DFT (r2SCAN) gives Ca3Au2Pb3 (P-62m) an interband ε2 (3 eV) of 8.5 and an interband ε2 (5 eV) of 5.8.

DFT (r2SCAN) gives La6Mg23As (Fm-3m) a bulk modulus of 41 GPa.

DFT (r2SCAN) gives Zr4IrAu (P4/mmm) a reflectance (450 nm) of 57 %, a reflectance (550 nm) of 59 %, a reflectance (633 nm) of 57 % and a reflectance (650 nm) of 56 %.

r2SCAN+U predicts that Sr2FeWO6 (P21/c) has a bulk modulus of 143 GPa.

r2SCAN shifted to the HSE06 gap predicts that Ba3H5Cl (Cmcm) has a refractive index at long wavelengths of 1.89, an electronic permittivity of 3.57, a refractive index at 589 nm of 1.95, a birefringence at long wavelengths of 0.006, a birefringence at 589 nm of 0.004 and a Abbe number of 18.

r2SCAN+rVV10 gives Pm-3m VRh3(100) grown on I4/mmm HfH2(101) a work of separation of 4.20 J/m², a shortest distance across of 1.77 Å and a contact potential of 1.22 eV.

hybrid DFT (HSE06) gives MgScCuSn (F-43m) a lowest optical phonon at the zone centre (negative if imaginary) of 85.40 cm⁻¹.

DFT (r2SCAN) predicts that La2RhCuGe2 (P-6m2) has a width of hyperbolic range of 0.06 eV and a mean interband ε2 from 800 to 2500 nm of 34.

r2SCAN+rVV10 with HSE06 band edges gives substitutional Fe on the Cd site in HgCd2S3 (Cmc2_1) (remark: further charges may be stable) an emission width at 300 K (hole capture at charge 0) of 0.28 eV.

BLYP predicts that HfSiC2 (P3m1) (+0.5% uniaxial strain along [0001]) has a calculated band gap of 1.30 eV.

PET-OMAD-S (machine-learned potential) predicts that ScLi2Sb (P4/mmm) has a shear modulus (Hill average) of 38.90 GPa, a Young's modulus (Hill average) of 89.66 GPa, an elastic constant C11 of 102.9 GPa, an elastic constant C12 of 42.45 GPa, an elastic constant C13 of 17.97 GPa and an elastic constant C33 of 54.07 GPa.

r2SCAN+D4 gives Bi4GeSe4 (P-3m1) a volume of 29.2 Å³/atom.

r2SCAN+rVV10 gives KAuI4 (P21/c) a nearest neighbours (Au–I) of 2.65 Å and a nearest neighbours (K–I) of 3.54 Å.

rSCAN gives a neutral Sb vacancy in GaSb (P42/mnm) (32-atom cell, Ga-rich) (remark: doubtful: it includes the strain energy of another functional's geometry) a formation energy of 2.48 eV.

LAK predicts that Ag2AlInSe4 (Pm) (1 + 1 superlattice) (remark: doubtful: it includes the strain energy of another functional's geometry) has a formation energy of -0.57 eV/atom.

hybrid DFT (HSE06) gives EuNiAtO6 (P312) a calculated band gap of 1.88 eV.